DFT results

| Formula | Symmetry | Theory | Result |
|---|---|---|---|
| trigonal Ba3Ge2O8Sn | P-3m1, no. 164 | r2SCAN meta-GGA | conduction-band density-of-states effective mass 3.9 mₑ; conduction band effective density of states N_c at 300 K 1.9e+20 per cm³; energy of the next conduction band above the lowest one 0.00 eV; m_h* 2.3 mₑ; density of states effective mass of holes 3.9 mₑ; N_v at 300 K 1.9e+20 per cm³ |
| trigonal NiO8PdV2 | P-3m1, no. 164 | r2SCAN+U | conduction-band density-of-states effective mass 16 mₑ; conduction band effective density of states N_c at 300 K 1.7e+21 per cm³; spacing of the two lowest conduction bands in the spin channel of the CBM 0.00 eV; spin splitting between the conduction band edges 0.02 eV; m_h* 2.1 mₑ; density of states effective mass of holes 2.6 mₑ |
| triclinic AlMnO3 | P-1, no. 2 | r2SCAN+U | conduction-band density-of-states effective mass 13 mₑ; conduction band effective density of states N_c at 300 K 1.2e+21 per cm³; spacing of the two lowest conduction bands in the spin channel of the CBM 1.78 eV; m_h* 3.3 mₑ; density of states effective mass of holes 4.2 mₑ; N_v at 300 K 2.1e+20 per cm³ |
| C4H13Cl2N5O2 | C2/c | r2SCAN+rVV10 | conduction-band density-of-states effective mass 11 mₑ; conduction band effective density of states N_c at 300 K 9.1e+20 per cm³; energy of the next conduction band above the lowest one 0.00 eV; m_h* 5.5 mₑ; density of states effective mass of holes 4.9 mₑ; N_v at 300 K 2.7e+20 per cm³ |
| rhombohedral C2Cs2MnO6 | R-3m, no. 166 | r2SCAN+U | conduction-band density-of-states effective mass 2.0 mₑ; conduction band effective density of states N_c at 300 K 6.9e+19 per cm³; spacing of the two lowest conduction bands in the spin channel of the CBM 0.19 eV; m_h* 2.3 mₑ; density of states effective mass of holes 6.3 mₑ; N_v at 300 K 4e+20 per cm³ |
| cubic AuBaBiCa | F-43m, no. 216 | r2SCAN+rVV10 | conduction-band density-of-states effective mass 0.99 mₑ; conduction band effective density of states N_c at 300 K 2.5e+19 per cm³; energy of the next conduction band above the lowest one 0.95 eV; m_h* 0.31 mₑ; density of states effective mass of holes 1.5 mₑ; N_v at 300 K 4.5e+19 per cm³ |
| tetragonal AcIO | P4/nmm, no. 129 | r2SCAN+rVV10 | conduction-band density-of-states effective mass 0.62 mₑ; conduction band effective density of states N_c at 300 K 1.2e+19 per cm³; energy of the next conduction band above the lowest one 0.05 eV; m_h* 1.5 mₑ; density of states effective mass of holes 2.9 mₑ; N_v at 300 K 1.3e+20 per cm³ |
| orthorhombic MnNaO4Pb | Imma, no. 74 | r2SCAN+U | conduction-band density-of-states effective mass 0.42 mₑ; conduction band effective density of states N_c at 300 K 6.9e+18 per cm³; spacing of the two lowest conduction bands in the spin channel of the CBM 1.23 eV; m_h* 2.2 mₑ; density of states effective mass of holes 3.2 mₑ; N_v at 300 K 1.4e+20 per cm³ |
| Na3La2PuTe6 | C2/m | r2SCAN+rVV10 | conduction-band density-of-states effective mass 15 mₑ; conduction band effective density of states N_c at 300 K 1.5e+21 per cm³; spacing of the two lowest conduction bands in the spin channel of the CBM 0.00 eV; m_h* 49 mₑ; density of states effective mass of holes 12 mₑ; N_v at 300 K 1e+21 per cm³ |
| monoclinic BiRb2Tl | P21/m, no. 11 | r2SCAN+rVV10 | conduction-band density-of-states effective mass 0.42 mₑ; conduction band effective density of states N_c at 300 K 6.8e+18 per cm³; energy of the next conduction band above the lowest one 0.28 eV; m_h* 1.1 mₑ; density of states effective mass of holes 3.0 mₑ; N_v at 300 K 1.3e+20 per cm³ |
| monoclinic Ba2CaO12Os3 | C2, no. 5 | r2SCAN meta-GGA | conduction-band density-of-states effective mass 7.2 mₑ; conduction band effective density of states N_c at 300 K 4.9e+20 per cm³; spacing of the two lowest conduction bands in the spin channel of the CBM 0.00 eV; m_h* 2.8 mₑ; density of states effective mass of holes 4.2 mₑ; N_v at 300 K 2.2e+20 per cm³ |
| triclinic Li8Mn2O11Pa2 | P1, no. 1 | r2SCAN+U | conduction-band density-of-states effective mass 2.4 mₑ; conduction band effective density of states N_c at 300 K 9.4e+19 per cm³; spacing of the two lowest conduction bands in the spin channel of the CBM 0.37 eV; spin splitting between the conduction band edges 0.14 eV; m_h* 6.8 mₑ; density of states effective mass of holes 4.5 mₑ |